DFT results

compound & space group & theory & result \\
\hline
orthorhombic Rh-Pt compound RhPt2 & Immm & DFT-r2SCAN & bare Drude plasma energy 7.43 eV; minimum principal-axis bare plasma energy ħω_p,min 7.21 eV; plasmonic quality factor −ε_1/ε_2 at 633 nm 0.85; solar absorptivity of the opaque material 22 %; light transmittance τ_v of a 10 nm layer 14 %; width of the hyperbolic frequency range 0.00 eV \\
Ir2Si & Pnma & DFT-r2SCAN & bare Drude plasma energy 3.25 eV; minimum principal-axis bare plasma energy ħω_p,min 2.89 eV; solar absorptivity of the opaque material 44 %; light transmittance τ_v of a 10 nm layer 19 %; width of the hyperbolic frequency range 0.00 eV; average interband dielectric loss factor ε″ over the 800–2500 nm band 36 \\
NbV2Pt & P42/mmc & DFT-r2SCAN & bare Drude plasma energy 2.60 eV; minimum principal-axis bare plasma energy ħω_p,min 2.14 eV; lowest plasmon energy 14.02 eV; plasmonic quality factor −ε_1/ε_2 at 633 nm 0.13; solar absorptivity of the opaque material 35 %; light transmittance τ_v of a 10 nm layer 13 % \\
Tm2Au & Pnma & DFT-r2SCAN & bare Drude plasma energy 2.38 eV; minimum principal-axis bare plasma energy ħω_p,min 2.20 eV; lowest plasmon energy 13.85 eV; plasmonic quality factor −ε_1/ε_2 at 633 nm 0.02; solar absorptivity of the opaque material 48 %; light transmittance τ_v of a 10 nm layer 27 % \\
Mg5Au3 & I4/mcm & DFT-r2SCAN & bare Drude plasma energy 4.87 eV; minimum principal-axis bare plasma energy ħω_p,min 4.75 eV; lowest plasmon energy 9.80 eV; plasmonic quality factor −ε_1/ε_2 at 633 nm 1.2; solar absorptivity of the opaque material 22 %; light transmittance τ_v of a 10 nm layer 21 % \\
rhombohedral scandium zinc germanide (Sc4Zn3Ge) & R-3m & DFT-r2SCAN & bare Drude plasma energy 3.27 eV; minimum principal-axis bare plasma energy ħω_p,min 3.22 eV; lowest plasmon energy 14.27 eV; solar absorptivity of the opaque material 47 %; light transmittance τ_v of a 10 nm layer 24 %; width of the hyperbolic frequency range 0.00 eV \\
monoclinic titanium palladium germanide (Ti2PdGe2) & C2/m & DFT-r2SCAN & bare Drude plasma energy 2.16 eV; minimum principal-axis bare plasma energy ħω_p,min 1.97 eV; lowest plasmon energy 18.02 eV; solar absorptivity of the opaque material 46 %; light transmittance τ_v of a 10 nm layer 26 %; width of the hyperbolic frequency range 0.00 eV \\
tetragonal La-Cu-Ga compound La2CuGa7 & P4mm & DFT-r2SCAN & bare Drude plasma energy 3.49 eV; minimum principal-axis bare plasma energy ħω_p,min 2.38 eV; lowest plasmon energy 13.83 eV; plasmonic quality factor −ε_1/ε_2 at 633 nm 0.13; solar absorptivity of the opaque material 36 %; light transmittance τ_v of a 10 nm layer 17 % \\
orthorhombic ordered YIn1.5Al1.5 & Pmmm & DFT-r2SCAN & bare Drude plasma energy 5.81 eV; minimum principal-axis bare plasma energy ħω_p,min 5.67 eV; lowest plasmon energy 13.24 eV; plasmonic quality factor −ε_1/ε_2 at 633 nm 0.17; solar absorptivity of the opaque material 34 %; light transmittance τ_v of a 10 nm layer 11 % \\
rhombohedral Ca-Pd-Al-Sn compound CaPd4AlSn2 & R-3m & DFT-r2SCAN & bare Drude plasma energy 6.12 eV; minimum principal-axis bare plasma energy ħω_p,min 4.92 eV; lowest plasmon energy 12.28 eV; plasmonic quality factor −ε_1/ε_2 at 633 nm 0.60; solar absorptivity of the opaque material 34 %; light transmittance τ_v of a 10 nm layer 42 % \\
orthorhombic lutetium nickel telluride (Lu7Ni2Te2) & Imm2 & DFT-r2SCAN & bare Drude plasma energy 2.18 eV; minimum principal-axis bare plasma energy ħω_p,min 0.89 eV; lowest plasmon energy 15.11 eV; solar absorptivity of the opaque material 51 %; light transmittance τ_v of a 10 nm layer 35 %; width of the hyperbolic frequency range 0.00 eV \\
orthorhombic Y-Pd-Zn compound YPd6Zn5 & Cmmm & DFT-r2SCAN & bare Drude plasma energy 4.82 eV; minimum principal-axis bare plasma energy ħω_p,min 4.05 eV; lowest plasmon energy 11.45 eV; plasmonic quality factor −ε_1/ε_2 at 633 nm 0.43; solar absorptivity of the opaque material 38 %; light transmittance τ_v of a 10 nm layer 32 % \\